Cd2SnSiAs4 (I-4), (101) surface, ending in Cd over As and Sn, from the bulk band edges by HSE06 -> VBM depth below vacuum 5.1 eV
Mg₈In₂Sn (C2/m) by r2SCAN -> In 5s projected DOS at the Fermi level (states/eV per In atom) 0.088, In 5p projected DOS at the Fermi level (states/eV per In atom) 0.50, Sn 5s projected DOS at the Fermi level (states/eV per Sn atom) 0.047, Sn 5p projected DOS at the Fermi level (states/eV per Sn atom) 0.40
AlWReO₈ (P3m1) by r2SCAN+rVV10 -> volume per atom 14 A^3/atom
V₃CrIr₄ (Cmmm) by r2SCAN -> optical absorption per unit volume of a small spherical particle in water between 400 and 700 nm 7.2 μm²/μm³, optical absorption per unit volume of a small spherical particle in water between 700 and 1350 nm 3.1 μm²/μm³
Cu3Au2Si (Cm) by r2SCAN -> closest Cu–Si contact distance 2.39 Å, closest Au–Si contact distance 2.48 Å, closest Cu–Au contact distance 2.56 Å
cubic cadmium telluride (100)/chalcopyrite silver indium telluride (001) interface, lattice match 2 by r2SCAN+rVV10 (remark: not checked against measurements) -> VBM of the film relative to the substrate -0.42 eV, CBM of the film relative to the substrate 0.12 eV
SrLaAg₂Sn₂ (P3̄m1) by vdW-DF-cx -> density of states within about 0.2 eV of the Fermi energy 0.453 states/eV per atom
Cs4HfSe4 (I-42m) by HSE06 -> theoretical energy gap 3.7 eV
La2CdB10O19 (C2) by r2SCAN -> energy separation between the two highest valence bands 0.00 eV
Sr₆NbO₈ (Fm3̄m) by r2SCAN -> Bader partial charge averaged over Sr sites 1.55 e, Bader partial charge averaged over Nb sites 2.42 e, Bader partial charge averaged over O sites -1.46 e
Rb₃Pa₃HfSe₈ (R3̄m) by r2SCAN+rVV10 -> Rb 4p electron count per atom (filled states) 6.0, occupied Rb 4p band center relative to the valence band maximum -12.49 eV, Pa 6d electron count per atom (filled states) 2.5, Pa 5f electron count per atom (filled states) 1.8, occupied Pa 5f band center relative to the valence band maximum -0.90 eV, Hf 5d electron count per atom (filled states) 2.7
NaLuTe₂ (P3̄m1) by BEEF-vdW -> harmonic mean of the directional hole effective masses 0.307 m₀, shear modulus (VRH average) 19.27 GPa, Young's modulus (Voigt–Reuss–Hill average) 47.83 GPa, single-crystal elastic constant C11 63.76 GPa, single-crystal elastic constant C12 21.49 GPa
Cs₃KAu₂H₆ (P3̄m1) by HSE06 -> theoretical minimum vertical gap between the valence and conduction bands 3.13 eV, theoretical SOC-corrected band gap 2.82 eV, theoretical minimum direct band gap with spin-orbit coupling 3.12 eV
KBi2CuS4 (Cmc21) by r2SCAN -> K-site V_zz -0.53 ×10²¹ V/m², η_Q(K) 0.23, magnitude of the K quadrupole coupling constant 0.772 MHz, highest-frequency K NQR line 0.389 MHz, Cu-site V_zz 7.91 ×10²¹ V/m², η_Q(Cu) 0.35
Sn₃SiO₄(PO₄)₂ (P1) by r2SCAN -> bulk modulus B_0 56 GPa
Ca₃Au₂Bi (Pnma) by r2SCAN+rVV10 -> bulk modulus B_0 48 GPa
HgSnZn₂Te₄ (I4̄) by PET-OMAD-S (machine-learned potential) -> lowest zone-center optical phonon frequency (negative if imaginary) 22.55 cm-1
KCu₄MgV₃O₁₃ (P2₁/m) by r2SCAN -> E_hull 12 meV per atom, E_coh 5.09 eV atom⁻¹, mass density 4.28 g/cm^3
Y₄ZrPd₁₅ (P4/mmm) by r2SCAN -> Bader partial charge averaged over Y sites 1.73 e, Bader partial charge averaged over Zr sites 1.82 e, Bader partial charge averaged over Pd sites -0.58 e
Sr2BiAlSe5 (Cmc21) by r2SCAN+rVV10 -> magnitude of the Al quadrupole coupling constant 4.48 MHz, highest-frequency Al NQR line 1.31 MHz
SrPt₂Al₃ (C2/m) by r2SCAN -> electronic density of states at the Fermi level N(E_F) 0.42 per eV per atom
BaGa₂Te₄ (P4/nbm) by r2SCAN+rVV10 -> bulk modulus B_0 26 GPa
Sc₂InIrO₈ (Cmmm) by r2SCAN -> Sc-site V_zz -2.41 ×10²¹ V/m², η_Q(Sc) 0.06, magnitude of the Sc quadrupole coupling constant 12.8 MHz, highest-frequency Sc NQR line 2.75 MHz, In-site V_zz -22.8 ×10²¹ V/m², η_Q(In) 0.61
SiGe(110)/lanthanum monosilicide interface by r2SCAN with HSE06 band edges -> n-type SBH 0.54 eV, p-type SBH 0.50 eV